We ran PET-OMat-S (machine-learned potential) on Hg$_4$SSe$_3$ (space group P3m1, no. 156) and found that its unit cell volume is 239.0 Å³ and its number of atoms in the cell is 8.

When Ga$_3$CdZn$_2$V (space group C2/m, no. 12) is calculated with HSEsol, the unit cell volume is 228.1 Å³, the number of formula units Z is 2 and the volume per atom is 16.29 Å³.

We ran PBE on Mo$_3$W (space group R$\bar{3}$m, no. 166) and found that its unit cell volume (hexagonal axes) is 190.0 Å³, its number of formula units Z is 3 and its volume per atom is 15.83 Å³.

We ran r2SCAN+rVV10 on IrPtSnSiSb (space group P21) and found that its unit cell volume is 1539 Å³ and its number of formula units Z is 16.

We ran HSE06 on Cd$_5$Mg (space group P$\bar{6}$2m, no. 189) and found that its unit cell volume (6 atoms) is 131.6 Å³.

When GaZnPdIr (space group F$\bar{4}$3m, no. 216) is calculated with r2SCAN, the unit cell volume is 221.9 Å³ and the number of formula units Z is 4.

We ran r2SCAN on La3ZnSi3 (space group Imm2) and found that its unit cell volume is 343.4 Å³ and its number of atoms in the cell is 14.

We ran r2SCAN on Sn$_4$Ca$_4$O$_{11}$ (space group P1, no. 1) and found that its unit cell volume is 250.2 Å³ and its number of atoms in the cell is 19.

When Cu$_6$Ba$_3$SiGe$_2$ (space group C2/m, no. 12) is calculated with PBEsol, the unit cell volume is 506.7 Å³ and the number of atoms in the cell is 24.

We ran HSE06 on AgZnPtSb (space group F$\bar{4}$3m, no. 216) and found that its unit cell volume is 287.4 Å³ and its number of atoms in the cell is 16.

When zinc-blende gallium mononitride is calculated with r2SCAN, the unit cell volume is 93.51 Å³ and the number of formula units Z is 4.

When Ru$_3$Mo (space group Pmm2, no. 25) is calculated with PBEsol, the unit cell volume is 55.17 Å³ and the number of atoms in the cell is 4.